First-principles data

1. YNiRh4Ga2 [P4/mmm]: r²SCAN Y-4d N(EF) per eV per Y atom 0.12, Ni-3d N(EF) per eV per Ni atom 0.39, Rh-4d N(EF) per eV per Rh atom 0.27, Ga-4s N(EF) per eV per Ga atom 0.008, Ga-4p N(EF) per eV per Ga atom 0.12
2. RbAm(NH2)3 [C2/c, #15]: r²SCAN Am-6d N(EF) per eV per Am atom 0.053, Am-5f N(EF) per eV per Am atom 0.58, N-2p N(EF) per eV per N atom 0.029, H-1s N(EF) per eV per H atom 0.007
3. MnPd7Au4 [P-1, #2]: r²SCAN Mn-3d N(EF) per eV per Mn atom 0.067, Pd-4d N(EF) per eV per Pd atom 0.59, Au-5d N(EF) per eV per Au atom 0.13
4. LaPdZn3 [P63/mmc, #194]: r²SCAN La-5d N(EF) per eV per La atom 1.06, La-4f N(EF) per eV per La atom 0.12, Pd-4d N(EF) per eV per Pd atom 0.26, Zn-3d N(EF) per eV per Zn atom 0.009
5. Pd7O8 [Pm-3, #200]: r²SCAN Pd-4d N(EF) per eV per Pd atom 0.48, O-2p N(EF) per eV per O atom 0.098
6. BaMg2IrIn [P4/mmm, #123]: r²SCAN Ba-5d N(EF) per eV per Ba atom 1.10, Ir-5d N(EF) per eV per Ir atom 0.40, In-5s N(EF) per eV per In atom 0.006, In-5p N(EF) per eV per In atom 0.34
7. La6C2NF3 [C2/m, #12]: r²SCAN La-5d N(EF) per eV per La atom 0.59, La-4f N(EF) per eV per La atom 0.083, C-2p N(EF) per eV per C atom 0.056, N-2p N(EF) per eV per N atom 0.025, F-2p N(EF) per eV per F atom 0.025
8. Pd5SnSi [P4/mmm]: r²SCAN Pd-4d N(EF) per eV per Pd atom 0.088, Sn-5s N(EF) per eV per Sn atom 0.045, Sn-5p N(EF) per eV per Sn atom 0.25, Si-3p N(EF) per eV per Si atom 0.18
9. LiYbS2 [R-3m]: r²SCAN Yb-5d N(EF) per eV per Yb atom 0.011, Yb-4f N(EF) per eV per Yb atom 1.32, S-3p N(EF) per eV per S atom 0.20
10. Mg5Ru [C2/m]: r²SCAN Ru-4d N(EF) per eV per Ru atom 0.79
11. FrPd2Sb [Pmmn, #59]: r2SCAN+rVV10 Pd-4d N(EF) per eV per Pd atom 0.32, Sb-5s N(EF) per eV per Sb atom 0.037, Sb-5p N(EF) per eV per Sb atom 0.77
12. Ca2Rh2In [C2/c, #15]: r²SCAN Ca-3d N(EF) per eV per Ca atom 0.17, Rh-4d N(EF) per eV per Rh atom 0.44, In-5s N(EF) per eV per In atom 0.091, In-5p N(EF) per eV per In atom 0.43
13. Mo5Cr [Cmmm, #65]: r²SCAN Mo-4d N(EF) per eV per Mo atom 0.42, Cr-3d N(EF) per eV per Cr atom 0.52
14. VNi2Ir [I-4m2, #119]: r²SCAN V-3d N(EF) per eV per V atom 0.76, Ni-3d N(EF) per eV per Ni atom 0.71, Ir-5d N(EF) per eV per Ir atom 0.51
15. ZrCd [P4/nmm, #129]: r²SCAN Zr-4d N(EF) per eV per Zr atom 1.08, Cd-4d N(EF) per eV per Cd atom 0.007
16. LaAg2Al [Pnma, #62]: r²SCAN La-5d N(EF) per eV per La atom 1.11, La-4f N(EF) per eV per La atom 0.090, Ag-4d N(EF) per eV per Ag atom 0.055, Al-3p N(EF) per eV per Al atom 0.56
17. Ge5As2Te8 [C2/m, #12]: r2SCAN+rVV10 Ge-4s N(EF) per eV per Ge atom 0.091, Ge-4p N(EF) per eV per Ge atom 0.11, As-4s N(EF) per eV per As atom 0.016, As-4p N(EF) per eV per As atom 0.33, Te-5s N(EF) per eV per Te atom 0.014, Te-5p N(EF) per eV per Te atom 0.24
18. PuNi3-type ThFe3: r²SCAN Th-6d N(EF) per eV per Th atom 0.60, Th-5f N(EF) per eV per Th atom 0.28, Fe-3d N(EF) per eV per Fe atom 0.71
19. Sc3MgAl12 [P4/mmm, #123]: r²SCAN Sc-3d N(EF) per eV per Sc atom 0.55, Al-3p N(EF) per eV per Al atom 0.22
20. Ca2Pd4Al3 [Cmce, #64]: r²SCAN Ca-3d N(EF) per eV per Ca atom 0.31, Pd-4d N(EF) per eV per Pd atom 0.17, Al-3p N(EF) per eV per Al atom 0.49
21. MnGa2Al6 [P-62m, #189]: r²SCAN Mn-3d N(EF) per eV per Mn atom 0.60, Ga-4s N(EF) per eV per Ga atom 0.057, Ga-4p N(EF) per eV per Ga atom 0.19, Al-3p N(EF) per eV per Al atom 0.17
22. MgZrNiPt [F-43m, #216]: r²SCAN Zr-4d N(EF) per eV per Zr atom 0.60, Ni-3d N(EF) per eV per Ni atom 0.42, Pt-5d N(EF) per eV per Pt atom 0.22
23. La3Ag2Au [P4/mmm, #123]: r²SCAN La-5d N(EF) per eV per La atom 1.01, La-4f N(EF) per eV per La atom 0.12, Ag-4d N(EF) per eV per Ag atom 0.066, Au-5d N(EF) per eV per Au atom 0.086
24. HfTiPdCu [P4mm]: r²SCAN Hf-5d N(EF) per eV per Hf atom 0.55, Ti-3d N(EF) per eV per Ti atom 0.84, Pd-4d N(EF) per eV per Pd atom 0.12, Cu-3d N(EF) per eV per Cu atom 0.046